{"formula": "intermetallic Pt3NiAl4", "sg": "P4/mmm", "xc": "optB88-vdW", "unit cell volume [Å³]": 113.0, "number of atoms in the cell": 8}
{"formula": "C5H5I3GaN", "sg": "P2_1/c", "xc": "HSE06+D3(BJ)", "unit cell volume [Å³]": 1110, "number of atoms in the cell": 60}
{"formula": "intermetallic MnPtNiIn", "sg": "F-43m", "xc": "PET-OMat-S (machine-learned potential)", "unit cell volume [Å³]": 245.9, "number of atoms in the cell": 16}
{"formula": "In2Y2Se3S3", "sg": "Cm", "xc": "BEEF-vdW", "unit cell volume (20 atoms) [Å³]": 580.9}
{"formula": "TaSnBaLiO6", "sg": "R3", "xc": "r²SCAN", "unit cell volume (hexagonal axes, Z = 3) [Å³]": 392.4, "volume per atom [Å³]": 13.08}
{"formula": "intermetallic Sc5Ru3", "sg": "P4/mmm", "xc": "r²SCAN", "unit cell volume (Z = 1) [Å³]": 151.3}
{"formula": "TiTaNi", "sg": "Fmmm", "xc": "EAM (force field)", "unit cell volume (Z = 8) [Å³]": 367.8}
{"formula": "manganese molybdenum oxide (Mn2MoO5)", "sg": "I4_1/amd", "xc": "r2SCAN+U+rVV10", "unit cell volume [Å³]": 448.6, "number of formula units Z": 4}
{"formula": "iridium rhodium oxide (IrRhO4)", "sg": "Cmmm", "xc": "RPBE", "unit cell volume [Å³]": 131.7, "number of atoms in the cell": 12}
{"formula": "YCoNi3B", "sg": "C222", "xc": "GGA-PBEsol", "unit cell volume (Z = 4) [Å³]": 285.5}
{"formula": "B16BiAs8P7", "sg": "I-4", "xc": "r2SCANh", "unit cell volume (64 atoms) [Å³]": 834.6}
{"formula": "Ru8Y3CsGe4Si2As2", "sg": "P4mm", "xc": "r²SCAN", "unit cell volume (Z = 1) [Å³]": 384.8}
{"formula": "ZnCdGe2N4", "sg": "Pc", "xc": "HSE06+D3", "unit cell volume [Å³]": 190.7, "number of atoms in the cell": 16}
{"formula": "red bronze Mo3KO9", "xc": "r2SCAN+rVV10", "unit cell volume [Å³]": 686.9, "number of atoms in the cell": 52}
{"formula": "BaGeBr6", "sg": "Fm-3m", "xc": "r²SCAN", "unit cell volume (Z = 4) [Å³]": 1453, "volume per atom [Å³]": 45.42}
{"formula": "indium gallium phosphide (InGa2P3)", "sg": "I-4m2", "xc": "GGA-PBEsol", "unit cell volume (Z = 2) [Å³]": 261.1}
{"formula": "copper aluminum indium selenide (Cu2AlInSe4)", "sg": "I-4", "xc": "LDA", "unit cell volume [Å³]": 355.3, "number of formula units Z": 2}
{"formula": "cobalt monosulfide", "sg": "F-43m", "xc": "HSE", "unit cell volume (Z = 4) [Å³]": 117.3}
{"formula": "PbFCl-type bismuth oxide bromide", "xc": "vdW-DF2", "unit cell volume [Å³]": 142.3, "number of formula units Z": 2}
{"formula": "scheelite strontium tungstate", "xc": "r²SCAN", "unit cell volume [Å³]": 354.1, "number of formula units Z": 4}
{"formula": "Na2K2OSe", "sg": "P4mm", "xc": "MACE-MPA-0 (machine-learned potential)", "unit cell volume (Z = 1) [Å³]": 141.8, "volume per atom [Å³]": 23.64}
{"formula": "CuAu-ordered Ga2AsP", "xc": "LDA", "unit cell volume [Å³]": 82.88, "number of formula units Z": 1}
{"formula": "magnesium metaborate", "sg": "Pbcn", "xc": "HSE", "unit cell volume (28 atoms) [Å³]": 277.2}
{"formula": "BiGa2SbO8", "sg": "Cmmm", "xc": "GGA-PBEsol", "unit cell volume (Z = 2) [Å³]": 272.1}
{"formula": "Ta2Si2CGe3", "sg": "Cmm2", "xc": "PET-MAD-S 1.6 (machine-learned potential)", "unit cell volume [Å³]": 529.8, "number of formula units Z": 4}
{"formula": "gadolinium cobalt silicide (GdCoSi3)", "sg": "Fmm2", "xc": "HSE", "unit cell volume (20 atoms) [Å³]": 310.0}
{"formula": "intermetallic NiCuIn", "sg": "Amm2", "xc": "OFR2", "unit cell volume [Å³]": 189.5, "number of formula units Z": 4}
{"formula": "fcc lithium metal", "xc": "optB88-vdW", "unit cell volume [Å³]": 78.93, "number of atoms in the cell": 4}
{"formula": "MoAgPO4F2", "sg": "I-4", "xc": "r2SCAN+rVV10", "unit cell volume (72 atoms) [Å³]": 1032, "volume per atom [Å³]": 14.33}
{"formula": "Ba2VO9P2", "sg": "C2/c", "xc": "r2SCAN+U", "unit cell volume [Å³]": 857.4, "number of atoms in the cell": 56, "volume per atom [Å³]": 15.31}
{"formula": "barium beryllium silicide (BaBeSi)", "sg": "P-6m2", "xc": "r2SCAN+rVV10", "unit cell volume (3 atoms) [Å³]": 71.91}
{"formula": "WZ indium(III) arsenide", "xc": "PET-MAD-S 1.6+D3(BJ) (machine-learned potential)", "unit cell volume (4 atoms) [Å³]": 112.0, "volume per atom [Å³]": 27.99}